Simulation summary

compound  space group  system  method  CBM depth below vacuum [eV]
triclinic scandium thiophosphate  P-1  (0 1 0) surface plane, top layer S, then S and P, from the bulk band edges  HSE06  4.45